First-principles data

| formula | symmetry | method | result |
|---|---|---|---|
| Al7As2Sb5 | R3m, rhombohedral | DFT-r2SCAN | conventional cell volume (hexagonal axes, 42 atoms) 1156 Å³; volume per atom 27.54 Å³ |
| AuMg2N | R-3m, rhombohedral | DFT-PBEsol | conventional cell volume (hexagonal axes, 12 atoms) 171.6 Å³; volume per atom 14.30 Å³ |
| CeCu2Ge2 | I4/mmm | DFT-PBEsol | conventional cell volume (Z = 2) 169.1 Å³ |
| X2-Lu2SiO5 | C2/c | DFT-r2SCAN | conventional cell volume 819.2 Å³; number of atoms in the cell 64; volume per atom 12.80 Å³ |
| AuAgLu2Sr2S6 | Amm2, orthorhombic | PBEsol+D3 | conventional cell volume (Z = 2) 506.3 Å³ |
| Cu4Ni2Sn3Sb3 | R32 | DFT-HSE06 | conventional cell volume (hexagonal axes) 657.8 Å³; number of atoms in the cell 36; volume per atom 18.27 Å³ |
| LuF3 | P63/m, hexagonal | r²SCAN+rVV10 | conventional cell volume 99.12 Å³; number of atoms in the cell 8 |
| HfCaO2F2 | R3m, rhombohedral | DFT (LDA) | conventional cell volume (hexagonal axes) 209.0 Å³; number of formula units Z 3; volume per atom 11.61 Å³ |